Calculated properties

## CaMo6S8 in R-3
anisotropic Eliashberg theory in r2SCAN results
anisotropic Migdal–Eliashberg critical temperature T_c calculated with r²SCAN: 23.6 K
experiment: superconducting temperature = 8 K (Chevrel phase)

## Ca3N2 in R-3c, Si on N's site, in the growth that favours it most
r2SCAN with HSE06 band edges results
formation energy ΔE_f with the Fermi level at the center of the bandgap: 5.48 eV

## KBaHgS₂F in Pmmn, #59
r2SCAN+rVV10 results
ΔH_f: -1.89 eV atom⁻¹

## ZnMn₃O₇ in R3̄, #148
r2SCAN+U and HSE06 results
static dielectric constant: 12.6

## ordered CaMg₀.₅Zn₀.₅ in Cmcm, #63
r2SCAN results
electric field gradient V_zz at Ca: -0.86 ×10²¹ V/m²
η_Q(Ca): 0.76
magnitude of C_Q(Ca): 0.852 MHz
highest NQR transition frequency for Ca: 0.171 MHz
electric field gradient V_zz at Mg: -0.91 ×10²¹ V/m²
η_Q(Mg): 0.48

## SnGe₃S₂Se₂ in R3m, #160, -1% biaxial strain in the (0001) plane
r2SCAN results
remark: doubtful: it relaxed to a cell whose proportions differ from the given one's by over 8%; without LO-TO splitting
highest Γ-point phonon frequency: 281 cm-1

## AgI (silver monoiodide) in P6₃mc, #186
r2SCAN+rVV10 results
Ag-projected ⟨ω_ph⟩: 70 cm-1
I-projected ⟨ω_ph⟩: 82 cm-1

## Zr₅SnP₂ in I4/mcm, #140
r2SCAN results
shortest Zr–P distance: 2.65 Å
shortest Zr–Sn distance: 3.01 Å

## TiIr₄Ga₃ in Pmma, #51
r2SCAN results
volume-normalized absorption cross section of a small nanosphere in water (400–700 nm): 11 μm²/μm³
volume-normalized absorption cross section of a small nanosphere in water (700–1350 nm): 4.3 μm²/μm³

## Ho₂RhGe₂ in C2/m, #12
r2SCAN results
elastic constant C46: 9.9 GPa

## Ti2Pd9In in P4/mmm
r2SCAN results
ρ × λ (worst axis): 43.5 ×10⁻¹⁶ Ω m²

## Cs₂CrPu₂Se₆ in C2/m, #12
r2SCAN+rVV10 results
plasma frequency ω_p: 0.43 eV
rms Fermi velocity ⟨v_F²⟩^(1/2): 0.58 ×10⁵ m/s
λ × ρ_0: 223 ×10⁻¹⁶ Ω m²
plasma frequency along the direction where it is lowest: 0.06 eV
maximum Drude plasma frequency: 0.71 eV
resistivity scaling figure of merit ρλ for the best axis: 89.9 ×10⁻¹⁶ Ω m²

## Li2TlMnBr6 in P-1
r2SCAN results
cell volume per atom: 30.0 Å³/atom

## C₁₂H₁₄O₁₆Zn₃ (trizinc dicitrate dihydrate) in P1̄, #2, p-type conduction
HSE06 with spin–orbit coupling results
remark: The holes are so heavy that they may hop rather than move in bands, which the calculation assumes
thermopower at 900 K for a doping level of 1e+18 cm⁻³: 745 uV/K
thermopower at 900 K for a doping level of 1e+19 cm⁻³: 547 uV/K
thermopower at 900 K for a doping level of 1e+20 cm⁻³: 347 uV/K
thermopower at 900 K for a doping level of 1e+21 cm⁻³: 137 uV/K

## Sc₆Ru₅As in Immm, #71
r2SCAN results
As 4p orbital occupancy per atom: 3.9
E_F-referenced center of mass of the occupied As 4p partial DOS: -4.01 eV

## Rb₂NaPuCl₆ in P2₁/c, #14
r2SCAN+U results
electric field gradient V_zz at Rb: -1.31 ×10²¹ V/m²
η_Q(Rb): 0.57
magnitude of C_Q(Rb): 4.23 MHz
highest NQR transition frequency for Rb: 2.23 MHz
electric field gradient V_zz at Na: 0.147 ×10²¹ V/m²
η_Q(Na): 0.39

## C₄H₂₀N₄O₆P₂Zn in P2₁/c, #14
HSE06 results
calculated VBM–CBM gap: 5.79 eV

## Hg₂Zn₂SeTe₃ in P4̄m2, #115, vanadium dopant on a Zn site, 1 in 8
LDA results
net magnetic moment of the simulation cell (spin only): 2.926 μ_B
maximum site-projected spin moment: 2.972 μ_B

## KBa2Ga2F11 in I4/mmm
r2SCAN results
electric field gradient V_zz at K: -0.90 ×10²¹ V/m²
η_Q(K): 0.00
magnitude of C_Q(K): 1.31 MHz
highest NQR transition frequency for K: 0.656 MHz
electric field gradient V_zz at Ba: -3.54 ×10²¹ V/m²
η_Q(Ba): 0.00

## BaCaSi in Pnma, #62
r2SCAN results
hull distance: 0.0 meV per atom
cohesive energy of the solid: 3.46 eV atom⁻¹
D_calc: 3.44 g cm⁻³

## Rb₂RaCd₂O₄ in C2/m, #12
r2SCAN with spin–orbit coupling results
valence-band spin-splitting energy: 0.00 meV
coefficient α of the SOC-induced valence-band spin splitting: 0.00 eV Å
CB spin splitting: 0.00 meV
conduction-band spin-splitting constant α: 0.00 eV Å

## Rh5Ge3 in Cmmm
PBEsol results
softest optical mode frequency at q = 0 (negative if unstable): -72.02 cm-1

## Na₄Y₃InO₈ in R3̄m, #166
r2SCAN results
O 2p orbital occupancy per atom: 5.1
centre of gravity of the occupied O 2p states with respect to the top of the valence band: -1.07 eV

## Mo3Se4S2 in P3m1
HSE06 with spin–orbit coupling results
intrinsic a-axis conductivity per unit relaxation time (σ_a/τ) at T = 600 K: 0.0039 ×10¹⁸ per Ω m s
intrinsic a-axis conductivity per unit relaxation time (σ_a/τ) at T = 900 K: 0.089 ×10¹⁸ per Ω m s
intrinsic electrical conductivity in the c direction divided by the relaxation time at 600 K: 9.3e-05 ×10¹⁸ per Ω m s
intrinsic electrical conductivity in the c direction divided by the relaxation time at 900 K: 0.0019 ×10¹⁸ per Ω m s

## Pt₅Cu in C2/m, #12
r2SCAN results
elastic constant C46: 7.8 GPa

## zinc-blende GaAs in F-43m, vacancy of As next to a vacancy of Ga
HSE06 results
remark: shallow levels aren't counted
upper limit of the stable charge-state range: 1 e
most negative thermodynamically stable charge state: -2 e

## YbNiC₂ in Amm2, #38
r2SCAN results
cell volume per atom: 11.9 Å³/atom

## Nb₂FeOsSb₂ in P4̄m2, #115, (112)-oriented surface, no spin
r2SCAN results
surface energy σ: 2.06 J m-2

## F-43m InP(111)B on Fm-3m SrF2(111), fit 2
r2SCAN+rVV10 with HSE06 band edges results
valence-band edge of InP above that of SrF₂: 3.15 eV
conduction-band edge of InP above that of SrF₂: -4.54 eV
experiment: the interface of SrF2 with InP: valence band offset = 6.4 eV (in size, (001) face, photoemission), conduction band offset = 3.46 eV (in size, (001) face, photoemission)

## SiC (carborundum) in P6₃mc, #186
r2SCAN results
maximum longitudinal piezoelectric modulus e: 0.06 C/m2
maximum longitudinal piezoelectric strain constant: 0.1 pC/N
maximum shear piezoelectric charge constant: 0.1 pC/N
absolute hydrostatic piezoelectric constant d_h: 0.1 pC/N
longitudinal g_max: 1.3 mV m/N
(k_t²)_max: 0.0 %

## amorphous 66.7Ta₂O₅-33.3GeO₂ (mol%)
r2SCAN with HSE06's shift results
remark: a learned potential made the glass
calculated optical gap E_opt from Tauc extrapolation: 4.721 eV
refractive index at 633 nm: 2.037

## BaBiBS4 in C2/m
r2SCAN results
D_calc: 4.50 g cm⁻³
formation energy ΔE_cp relative to the most competing phases: -4 meV per atom
cohesive energy of the solid: 4.30 eV atom⁻¹